DFT results

B3PW91 run on Co4As4Te3Se in R3 finished: calculated minimum direct band gap = 1.701 eV
r²SCAN+rVV10 run on Tl3Y3SnS8 in R-3m finished: conduction-band density-of-states effective mass = 0.86 m₀, effective conduction band density of states (300 K) = 2e+19 cm^-3, energy offset of the second conduction band from the first = 1.64 eV, hole effective mass m_p* = 0.45 m₀, DOS effective mass m*_DOS (holes) = 0.56 m₀, effective density of states in the valence band at room temperature = 1e+19 cm^-3
r2SCAN run on GdRhSi3 in I4mm finished: logarithmic derivative of the magnetic moment with respect to volume = 0.00, K = 128 GPa
HSE06 run on C14H12Co3N2O12 in P-1 finished: calculated E_gap = 3.5 eV
r²SCAN+U shifted to the HSE06 gap run on Y3WO7 in C222_1 finished: refractive index in the long-wavelength limit = 2.14, ε_inf = 4.56, real refractive index (589 nm) = 2.25, optical anisotropy Δn in the long-wavelength limit = 0.068, 589 nm birefringence = 0.063, direct absorption onset at α = 1 μm⁻¹ = 2.04 eV
HISS run on AuBiO2(010) slab in P2_1/m, 10.9 Å thick film finished: E_vac − E_CBM = 3.2 eV
r2SCAN run on VCr2C in Cmcm, dilute Cu solute (remark: it replaces V) finished: enthalpy of solution at saturation = 0.70 eV, volume change of the host lattice = -0.3 Å³ per solute atom
SevenNet-l3i5 (machine-learned potential) run on ZrNbVN3 in P-3m1 finished: bulk modulus B = 260 GPa
DD-r²SCANH run on MgSc2O4 in Pnma finished: calculated E_gap = 6.6 eV
r²SCAN+rVV10 with HSE06 band edges run on Fm-3m KF(100) on top of P4_32_12 SiO2(101), coincidence cell 2 finished: band offset VBM(KF) − VBM(SiO2) = 1.33 eV, band offset CBM(KF) − CBM(SiO2) = 2.14 eV
r2SCAN run on Sr3ZnRu2O9 in P2_1/c finished: effective hole mass parallel to b = 3.4 m₀, hole effective mass along c = 4.2 m₀, hole effective mass along a = 14 m₀
MACE-MPA-0 (machine-learned potential) run on ZnHfO3 in Amm2 finished: E_f = -2.5 eV/atom
WC run on B3AlP3As in Amm2, at 3 GPa finished: volume per atom = 14 Å^3/atom
r2SCAN run on KLi5H4At2 in C222 finished: softest optical mode frequency at q = 0 (negative if unstable) = -227.8 cm-1, ε_∞ (isotropic average) = 4.043, zero-frequency electronic refractive index (directional average) = 2.011
r2SCAN run on Rb3IrH6 in Fm-3m finished: CBM effective mass = 0.59 m₀
HSE06 run on SrMgAsO4F in C2/c finished: calculated E_gap = 6.2 eV